Simulation summary

Ag2In2STe3 [C2], vacancy on the S sublattice, in the growth that favours it most; r2SCAN+rVV10 with HSE06 band edges; defect formation energy E^f for a mid-gap Fermi level: 1.09 eV